LiCaCl3 (R3c)
functional: r2SCAN0
unit cell volume (hexagonal axes, Z = 6): 696.0 Å³

Ru3PtAl4 (Pmmm, No. 47)
functional: HSE12s
unit cell volume: 105.5 Å³
number of atoms in the cell: 8

Zr3In2Al (P4/mmm, No. 123)
functional: r2SCAN
unit cell volume: 126.2 Å³
number of formula units Z: 1

TlNbI4Br2 (P1, No. 1)
functional: r2SCAN+rVV10
unit cell volume: 303.3 Å³
number of atoms in the cell: 8
volume per atom: 37.91 Å³